Formula  Symmetry  Functional  Remark  Result
Li3Cr2NpS6  C2/m  r²SCAN  -  net magnetic moment 0.00 μB/formula unit
cubic BaTiO3  Pm-3m, #221  HSE06  -  magnetic moment per formula unit 0.00 μB
thiospinel Sc2MnS4  -  HSE06  other calculations of this phase find no net moment  total magnetic moment 5.00 μB/formula unit
zinc-blende AlAs  F-43m, #216  r²SCAN+rVV10  -  total magnetic moment 0.00 μB/formula unit